{"compound": "pre-perovskite PbTiO3", "space_group": "I4/m", "system": "neutral O vacancy, site 8h at 0.21 0.33 0, O-rich", "method": "r²SCAN", "formation energy before relaxation [eV]": 5.10, "change in total magnetic moment [μ_B]": 0.0}
{"compound": "SrN2", "space_group": "I4/mmm", "system": "neutral nitrogen-site vacancy, nitrogen chemical potential at its upper limit", "method": "r²SCAN", "formation energy before relaxation [eV]": 1.93, "change in total magnetic moment [μ_B]": 2.2}